{"formula": "α-CaF2", "case": "vacancy–F complex (Vac_Ca–F_i)", "xc": "HSE06", "total magnetic moment in charge state 0 [μB]": 1, "total magnetic moment in charge state -1 [μB]": 0, "total magnetic moment in charge state -2 [μB]": 1}
{"formula": "Mg3ZnO4", "sg": "Cmmm", "case": "+1.2% biaxial strain in the (001) plane", "xc": "PET-MAD-S 1.6 (machine-learned potential)", "E_strain [meV per atom]": 3.022, "half-trace of the in-plane stress tensor (compression negative) [GPa]": 4.246}
{"formula": "Y2ZrScP2", "sg": "Immm", "case": "biaxial ε∥ = +0.8%, (001) plane", "xc": "HSE06", "min. optical phonon freq. at Γ (imag. as negative) [cm-1]": 126.2}
{"formula": "GaAl3As4", "sg": "P-43m", "case": "interstitial Al", "xc": "r2SCAN with HSE06 band edges", "remark": "further charges may be stable", "transition level ε(+1/0) measured from the VBM [eV]": 1.88, "transition level ε(+1/0) measured down from the CBM [eV]": 0.02}